First-principles data

formula	space group	system	functional	remark	defect formation energy [eV]
InNi$_4$Ca$_2$Si$_3$	P$\bar{4}$m2, #115	neutral Si vacancy (VSi) (4-fold site), pure-element reservoirs, 30-atom supercell	HSE	doubtful: it includes the strain energy of another functional's geometry	1.2